Na3ErV2O8 (space group P2_1/c, #14) by DFT (r2SCAN) -> relative change in cell parameter a (%) for a relative volume change of 1% 0.43, per cent change in b-axis length for a unit-cell volume change of 1 per cent 0.13, % change in c per 1% change in cell volume 0.33
Rb2NaGaI4 (space group P2/m, #10), under an applied pressure of 4 GPa by DFT (r2SCAN) -> maximum first-shell bond length around iodine 3.467 Å, volumetric strain -16.96 %
Tl3FeCl5 (space group I422, #97) by r2SCAN+U+rVV10 -> electron effective mass for density of states calculations 6.7 m_0, effective conduction band density of states (300 K) 4.3e+20 per cm³, separation between the lowest conduction band and the next one of the same spin 0.11 eV, mh* (DOS) 21 m_0, 300 K effective density of valence-band states NV 2.3e+21 per cm³, E(VB) − E(VB−1) in the spin channel of the valence-band maximum 0.16 eV
C2/m TaSb2(10-1) on R-3 YI3(0001) by r2SCAN+rVV10 with HSE06 band edges (remark: this method failed a lab check: a barrier's change between two metals on one substrate) -> Ec − EF at the interface 1.42 eV, EF − Ev at the interface 1.96 eV
Au13Al2 (space group P-1, #2) by DFT (r2SCAN) -> resistivity–mean free path product along the worst axis 13.4 ×10⁻¹⁶ Ω m²
CaCuAs (space group P6_3/mmc, #194) by DFT (r2SCAN) -> cell volume per atom 19.8 Å^3/atom
rock salt tin selenide (space group Fm-3m, #225), substitutional N impurity at the Se site (NSe), substituted fraction x = 1/16 by PET-OMat-S (machine-learned potential) -> ΔE_sub 2.17 eV
K3Sc2NpS6 (space group C2/m, #12) by r2SCAN shifted to the HSE06 gap -> static refractive index n(0) 2.28, optical dielectric constant 5.19, RI at 589 nm 2.65, zero-frequency electronic birefringence Δn(0) 0.294, Δn(589 nm) 0.770, E_onset (direct absorption, α = 1/μm) 1.88 eV